First-principles data

orthorhombic C4H5NO3 (space group P2_12_12_1, no. 19) by r2SCAN+rVV10 -> volume of the conventional unit cell (52 atoms) 460.7 Å³
beta-lead dioxide by r2SCAN+D3 -> volume of the conventional unit cell 83.88 Å³, number of atoms in the cell 6, volume per atom 13.98 Å³
monoclinic CaSnGeO5 (space group C2/c, no. 15) by DFT (r2SCAN) -> volume of the conventional unit cell (32 atoms) 411.5 Å³
monoclinic ordered Hg0.75Mg0.25S0.75Se0.25 (space group Pm, no. 6) by PET-MAD-S 1.6 (machine-learned potential) -> volume of the conventional unit cell (8 atoms) 209.5 Å³